Computed values

Within HSEsol, orthorhombic Ag2InGa2Sn3 (C222, orthorhombic) (remark: doubtful: it relaxed to a cell whose proportions differ from the given one's by over 8%) is found to have a mean atomic volume of 22 Å³ per atom.
trigonal CsSrPuBr6 (P-31c, trigonal) was studied in r2SCAN+U, where its mean atomic volume equals 45 Å³ per atom.
Within r2SCAN+rVV10, orthorhombic H4N2SO2 (Fdd2, orthorhombic) is found to have a mean atomic volume of 9 Å³ per atom.
Within r²SCAN, tetragonal Sc3Sn (I4/mmm, tetragonal) is found to have a mean atomic volume of 23 Å³ per atom.
Within r²SCAN, rhombohedral Li3RhF6 (R-3, rhombohedral) is found to have a mean atomic volume of 10 Å³ per atom.
Within r2SCAN+rVV10, trigonal Sn3S2Se4 (P-3m1, trigonal) (+3% biaxial strain in the (0001) plane) is found to have a mean atomic volume of 26 Å³ per atom.
Within PBEsol, triclinic AgTlSnCl3F3 (P1, triclinic) is found to have a mean atomic volume of 24 Å³ per atom.
monoclinic NaSb2 (C2/m, monoclinic) was studied in r2SCAN+rVV10, where its mean atomic volume equals 31 Å³ per atom.
Within r2SCAN+D3(BJ)-ATM, monoclinic RbNaAg2Se2 (C2/m, monoclinic) is found to have a mean atomic volume of 32 Å³ per atom.
Within HISS+SOC, TiIr7 (Fm-3m) (-2% biaxial strain in the (001) plane) is found to have a mean atomic volume of 14 Å³ per atom.
Rb2NaErF6 (Fm-3m) was studied in r²SCAN, where its mean atomic volume equals 17 Å³ per atom.
Mn2RhTe6 (P-31m) was studied in r2SCAN+rVV10, where its mean atomic volume equals 26 Å³ per atom.